r2SCAN+rVV10 gives CdZn2Sn3N6 in P21 a unit cell volume of 336.5 Å³ and a number of formula units Z of 2.
DFT-HSE06 gives Al3Co2Ir in P4/mmm (remark: doubtful) a unit cell volume of 73.06 Å³, a number of formula units Z of 1 and a volume per atom of 12.18 Å³.
DFT-PBEsol gives GaRhMg2 in Fm-3m a unit cell volume (Z = 4) of 253.8 Å³ and a volume per atom of 15.86 Å³.
DFT-r2SCAN predicts that Sr2CaMoO6 in P21/c has a unit cell volume (Z = 2) of 275.8 Å³.